Simulation summary

Q: What does PET-OMat-S+D3(BJ) (machine-learned potential) give for RhAlBr6 [C2]?
A: The E_form is -1.1 eV atom⁻¹.

Q: What does r2SCAN meta-GGA give for AgYSeS [P21] (300 K)?
A: The median phonon mean free path for heat conduction is 17 nm, the median group velocity v_g of the heat carriers is 1.9 km s⁻¹ and the median relaxation time τ of the heat carriers is 8.6 ps.

Q: What does r2SCAN meta-GGA give for the zinc tin sulfide Zn2SnS4 [I-42m]?
A: The electron Fröhlich coupling constant is 0.635, the electron polaron binding energy is 23 meV, the polaron-renormalized electron effective mass is 0.31 m₀, the hole Fröhlich parameter α_h is 1.16, the binding energy E_pol of a hole polaron is 43 meV and the averaged LO-phonon energy E_LO is 37 meV.

Q: What does r2SCAN meta-GGA give for the vanadium palladium germanide V2Pd8Ge [Immm]?
A: The DOS at the Fermi level is 0.67 per eV per atom.

Task: estimate the r2SCAN meta-GGA result for the vanadium manganese iron silicide VMnFeSi [F-43m].
Answer: compression modulus 279 GPa

Q: What does r2SCAN meta-GGA give for Ti substituting for Ca in calcium cobalt carbide Ca2CoC [I-42d] (1-in-12 replacement)?
A: The density of states within about 0.4 eV of the Fermi energy is 0.600 states/eV per atom.

Task: estimate the r2SCAN+rVV10 result for Sc6SnTe5 [C2/m].
Answer: V_zz(Sn) -0.36 ×10²¹ V/m² and EFG asymmetry parameter η at the Sn site 0.31

Task: estimate the r2SCAN meta-GGA result for LaYIr2Ga2 intermetallic [P-3m1].
Answer: V_zz(La) -14.2 ×10²¹ V/m², EFG asymmetry parameter η at the La site 0.00, La quadrupolar coupling constant C_Q (absolute value) 70.9 MHz, highest La NQR frequency 15.2 MHz, V_zz(Y) -4.50 ×10²¹ V/m² and EFG asymmetry parameter η at the Y site 0.00

Task: estimate the r2SCAN+rVV10 result for C6H6CdCl2N4 [P21/c].
Answer: V_zz(Cd) 7.20 ×10²¹ V/m² and EFG asymmetry parameter η at the Cd site 0.77

Task: estimate the r2SCAN meta-GGA result for Sc2Pd9Sn intermetallic [P4/mmm].
Answer: volume per atom 16 Å3/atom

Task: estimate the r2SCAN meta-GGA result for Fe2Pd6Cu intermetallic [Fmmm].
Answer: C11 226 GPa, C12 167 GPa, C13 131 GPa, C22 213 GPa, C23 159 GPa and C33 236 GPa

Q: What does r2SCAN meta-GGA give for ZrPtZn2 intermetallic [Cmcm]?
A: The product of resistivity and electron mean free path along the least favourable axis is 15.4 ×10⁻¹⁶ Ω m².

Q: What does r2SCAN+rVV10 give for LaGaBiSb [C2221] (remark: metallic, and in good metals electrons carry most of the heat)?
A: The ratio of bulk to shear moduli (K/G) is 1.67, the longitudinal speed of sound is 3.75 km s⁻¹, the transverse speed of sound is 2.16 km s⁻¹, the average sound speed v_avg is 2.40 km s⁻¹, the Debye temperature T_D is 234 K and the minimal lattice thermal conductivity (k_min) is 0.48 W/(m K).

Task: estimate the HSE06+D3(BJ) result for C18H12N6NiS4 [P-1] (at p = 1 GPa).
Answer: calculated VBM–CBM gap 2.1 eV

Q: What does r2SCAN+U give for the cesium titanium tungsten oxide CsTiW2O8 [C2/m]?
A: The effective mass of electrons is 1.70 m₀.

Q: What does r2SCAN meta-GGA give for LaMg2Ni2 [I4/mmm]?
A: The volume per atom is 19 Å3/atom.

Task: estimate the r2SCAN+rVV10 result for La5Sb3 [P63/mcm].
Answer: La-5d N(E_F) per eV per La atom 1.07, La-4f N(E_F) per eV per La atom 0.089, Sb-5s N(E_F) per eV per Sb atom 0.006 and Sb-5p N(E_F) per eV per Sb atom 0.081

Task: estimate the r2SCAN meta-GGA result for the calcium magnesium oxide CaMg3O4 [Cmmm] (600 K).
Answer: cubic anharmonicity of the forces at classical thermal amplitudes as a percentage of the harmonic term 18, percentage of the inverse lifetime of heat-carrying phonons due to four-phonon collisions 20 and percentage of κ_lat carried by phonon coherences 13

Q: What does r2SCAN+U give for the bismuth iron iridium oxide BiFeIrO6 [P-31c]?
A: The C11 is 313 GPa, the C12 is 144 GPa, the C13 is 117 GPa, the C33 is 180 GPa, the C44 is 92.1 GPa and the C15 is -22.4 GPa.

Task: estimate the r2SCAN+rVV10 result for Co3InSn2 [P6/mmm].
Answer: crystallographic density D_x 8.64 g/cm3, energy relative to competing phases 16 meV/atom, E_coh per atom 4.08 eV atom⁻¹ and D(E_F) 0.31 per eV per atom

Task: estimate the HSE06 hybrid DFT result for the hafnium silicide Hf3Si [I-4].
Answer: calculated VBM–CBM gap 0.0 eV

Q: What does r2SCAN+U give for the barium nickel tin oxide BaNi2Sn2O7 [I4/mmm]?
A: The shear modulus is 93.1 GPa, the E is 235 GPa, the Poisson's ratio (μ) is 0.26, the crystallographic density D_x is 6.86 g/cm3, the bulk modulus is 165 GPa and the universal elastic anisotropy (A_U) is 0.06.

Q: What does r2SCAN meta-GGA give for Ac2O2Se [P-3m1] (300 K)?
A: The a-axis phonon thermal conductivity κ_ph is 11 W/(m K), the b-axis lattice thermal conductivity is 11 W/(m K) and the c-axis phonon thermal conductivity k_ph is 7.4 W/(m K).

Q: What does r2SCAN+U+rVV10 give for Co(H2PO4)2·2H2O [P21/c]?
A: The E_form is -1.6 eV atom⁻¹.

Q: What does r2SCAN meta-GGA give for AgSbO3 [Fd-3m]?
A: The shear modulus is 75 GPa and the E is 192 GPa.

Q: What does r2SCAN meta-GGA give for Y2ZnAl2 intermetallic [Immm]?
A: The perceptual lightness L* is 77, the a* is 3, the colour coordinate b* is 7 and the CIELAB chroma C* is 8.

Task: estimate the r2SCAN meta-GGA result for ordered Nb7W0.5Mo0.5 [Cmmm].
Answer: V_zz(W) 2.41 ×10²¹ V/m², EFG asymmetry parameter η at the W site 0.02, V_zz(Mo) 1.62 ×10²¹ V/m², EFG asymmetry parameter η at the Mo site 0.07, Mo quadrupolar coupling constant C_Q (absolute value) 0.864 MHz and highest Mo NQR frequency 0.259 MHz

Q: What does r2SCAN+rVV10 give for Ba4Pd2Bi5 intermetallic [P2/m]?
A: The first-neighbor distance r(Pd–Pd) is 2.72 Å, the shortest Pd–Bi bond length is 2.73 Å, the first-neighbor distance r(Bi–Bi) is 3.15 Å and the shortest Ba–Pd bond length is 3.53 Å.

Q: What does r2SCAN meta-GGA give for La2OSe2 [Ibam]?
A: The Se 4p electron count per atom (filled states) is 4.7 and the centroid of the occupied Se 4p PDOS (E_VBM = 0) is -1.51 eV.

Task: estimate the r2SCAN with HSE06 band edges result for O substituting for P in Ga5P3Se3 [Pmm2] (Wyckoff position 1c at (0.5, 0, 0.75), growth conditions giving the defect its lowest formation energy).
Answer: formation energy at the VBM for charge state -1 3.52 eV

Task: estimate the r2SCAN+U+rVV10 result for the vanadium fluoride VF4 [P21/c].
Answer: C44 66.9 GPa, C55 24.2 GPa, C66 25.5 GPa, C15 -6.9 GPa, C25 -5.3 GPa and C35 -16.5 GPa

Task: estimate the OFR2 result for VCu [Pm-3m].
Answer: density of states within about 0.2 eV of the Fermi energy 0.876 states/eV per atom and average band velocity magnitude at E_F 2.098 10⁵ m/s